When Pt₄Sb₄Ti₂Zr (I4̄2m, No. 121) is calculated with r2SCAN, the electronic permittivity is 17.3, the ionic permittivity is 3.50, the refractive index is 4.16, the birefringence is 0.088, the reflectance below the gap is 0.375 and the electronic polarisability is 48.8 Å³ per formula unit.

When Bi₃In₅O₁₂ (Ia3̄d, No. 230) is calculated with HSE06, the theoretical band gap is 3.63 eV.

We ran r2SCAN on the (110) facet of Cu₂O (Cmcm, No. 63) (Cu-terminated, with O beneath) and found that its surface energy is 0.53 J/m².

When CuFe₂Ni (Pmmm, No. 47) is calculated with r2SCAN, the field gradient Vzz (Fe) is 4.70 ×10²¹ V/m², the field gradient's asymmetry (Fe) is 0.08, the field gradient Vzz (Ni) is 2.17 ×10²¹ V/m², the field gradient's asymmetry (Ni) is 0.73, the quadrupole coupling size (Ni) is 8.50 MHz and the highest NQR line (Ni) is 4.61 MHz.